DFT results

Cu4Mn13Al11Te32 [P-4]; r2SCAN meta-GGA (remark: the magnetic order is undecided); total spin moment per formula unit: 4.04 μB
PdCd4 [Im-3m]; r2SCAN meta-GGA; magnetic moment per formula unit: 0.00 μB
Ba2V2Se2OF2 [I4/mmm]; PBEsol+SOC (remark: not the ground state); net magnetic moment: 4.94 μB per formula unit
CaCo2Si2 [I4/mmm]; DFT (PBEsol); net magnetic moment: 0.00 μB/formula unit
Np6PuO12 [P-1]; r2SCAN+U; magnetic moment per formula unit: 26.00 μB
SnFe2I6 [C2/m]; r2SCAN meta-GGA (remark: another spin order may be lower); total magnetic moment: 8.00 μB per formula unit
Ir2FeAl [Fm-3m]; r2SCAN meta-GGA; net moment per formula unit: 4.57 μB
Ti4Zn3 [P6/mmm]; r2SCAN meta-GGA; magnetic moment: 0.98 μB per formula unit
CdZn3S4 [P-43m]; HSE06 hybrid DFT; net magnetic moment per f.u.: 0.00 Bohr magnetons
Ta3Nb2Ir15 [R-3m]; r2SCAN meta-GGA; net moment per formula unit: 0.00 μB
LaMn2Si2 [I4/mmm]; DFT (PBEsol) (remark: other calculations of this phase find no net moment); magnetic moment per formula unit: 3.41 μB
γ-GeSi2N4; DFT (PBE); total magnetic moment: 0.00 μB per formula unit